Computed values

| Crystal | Space group | System | Functional | Remark | Result |
|---|---|---|---|---|---|
| Ru4Ni5 | I4/mmm | - | PBEsol+DMFT | - | largest long-lived d-shell local moment in the paramagnetic state 0.193 μB; largest unscreened (instantaneous) d-shell local moment 1.581 μB; mass enhancement m*/m 1.493 |
| La2PtCu3 | Imm2 | - | r2SCAN meta-GGA | - | density ρ 8.71 g/cm³; energy above the lowest-energy combination of other phases 28 meV atom⁻¹; cohesive energy Ec 4.71 eV atom⁻¹; DOS at the Fermi level 0.77 per eV per atom |
| Cu3VTe4 | P-43m | Ni on Cu's site | the study of a defect (r²SCAN, along one configuration coordinate) | - | acceptor emission bandwidth at RT 0.13 eV |
| TiPd2Zn3 | P4mm | - | r2SCAN meta-GGA | - | zz component of the Ti electric-field-gradient tensor in its principal axis system 0.62 ×10²¹ V/m²; asymmetry parameter of the electric field gradient at Ti 0.00; Ti quadrupolar coupling magnitude 3.70 MHz; highest ν_NQR(Ti) 0.794 MHz |
| CdIBr | P3m1 | - | r²SCAN+rVV10 | - | mean atoms-in-molecules (AIM) basin volume for Cd 17.9 Å3; mean atoms-in-molecules (AIM) basin volume for I 42.6 Å3; mean atoms-in-molecules (AIM) basin volume for Br 36.2 Å3 |
| LiGa4VO8 | C2/m | - | r²SCAN+U | - | critical temperature for antiferromagnetic order 9.0 K; mean-field estimate of the ordering temperature 12 K; asymptotic Curie temperature -11 K; magnon energy bandwidth 3.2 meV; fastest spin-wave speed 1.9 km/s; slowest spin-wave velocity vsw 1.2 km/s |
| CsO4Br | F-43m | keeping the CsO4Cl lattice | DFT (PBEsol) | - | wavenumber of the lowest-lying optical phonon at the Brillouin zone centre (negative if imaginary) -29.12 cm^-1 |
| BeO | - | Cl migration by the interstitial mechanism, wurtzite, charge -1 | CCSD(T) embedded in RPA+ | this method missed its lab check | three-dimensional diffusion barrier 2.07 eV |
| Sc4Ga4O11 | P1 | - | r2SCAN meta-GGA | - | aa component of the lattice thermal conductivity tensor at room temperature (BTE with r2SCAN force constants) 2.84 W m⁻¹ K⁻¹; lattice thermal conductivity along the b axis at room temperature (BTE, r2SCAN) 2.99 W m⁻¹ K⁻¹; r2SCAN BTE lattice thermal conductivity along c at room temperature 2.69 W m⁻¹ K⁻¹; phonon MFP at 50% of cumulative κL at room temperature from the Boltzmann transport equation with r2SCAN 17.6 nm; isotope-pure κph at room temperature, averaged over directions (BTE, r2SCAN) 2.85 W m⁻¹ K⁻¹; Γ_4ph/Γ_total of heat-carrying phonons at room temperature (r2SCAN, BTE) 10.9 % |
| Fe3Rh4In | P4/mmm | - | r2SCAN meta-GGA | - | K0 199 GPa |
| Na2Cd(SO4)2·4H2O | P21/c | - | r2SCAN meta-GGA | - | 1D u_rms(Na) at 0 K 0.071 angstrom; 1D u_rms(Cd) at 0 K 0.044 angstrom; 1D u_rms(H) at 0 K 0.139 angstrom; 1D u_rms(S) at 0 K 0.047 angstrom; 1D u_rms(O) at 0 K 0.070 angstrom |
| (100) MgIn2F4 surface | C2/c | outermost layer In, subsurface F, from the bulk band edges | r2SCAN meta-GGA | - | valence band maximum below the vacuum level 3.97 eV |
| Cs2S2O8 (cesium peroxydisulfate) | P21/c | - | r2SCAN meta-GGA | - | electron effective mass in a direction tilted 6 degrees from the a axis 12 mₑ |
| Co7Cu | Fm-3m | - | SevenNet-0 (machine-learned potential) | - | G_VRH 43.70 GPa; E_Hill 119.5 GPa; elastic stiffness coefficient c11 188.1 GPa; elastic stiffness coefficient c12 130.4 GPa; elastic stiffness coefficient c44 57.73 GPa; Poisson's ratio (Hill) 0.367 |
| Sb | Pm-3m | - | r²SCAN+rVV10 | - | L* (CIELAB colour) 97; redness (a*) 0.00; color parameter b* 0.00; CIE 1976 a,b chroma 0.00 |
| R-3m Sr3P2O8(0001)/C2/c tantalum pentoxide (100) interface | - | - | r²SCAN+rVV10 with HSE06 band edges | - | VBO (film relative to the substrate) 0.89 eV; CBO (film relative to the substrate) 3.74 eV |